Tm3NiAl3Si2 (P-62m, no. 189)
functional: r²SCAN+rVV10
crystal elongation from the Wulff construction: 1.2
flatness of the equilibrium crystal shape: 1
Wulff area ratio A_{hkl}/A_total for the dominant form: 47 %
Wulff-averaged surface energy: 1.64 J m-2
nanoparticle formation energy (size 5 nm): -0.571 eV atom⁻¹
sphericity of the equilibrium crystal shape: 0.96

Y7ScO12 (C2/c, no. 15)
functional: r2SCAN
crystal elongation from the Wulff construction: 1.017
flatness of the equilibrium crystal shape: 1.02
Wulff area ratio A_{hkl}/A_total for the dominant form: 51 %
Wulff-averaged surface energy: 1.06 J m-2
nanoparticle formation energy (size 5 nm): -3.722 eV atom⁻¹
sphericity of the equilibrium crystal shape: 0.85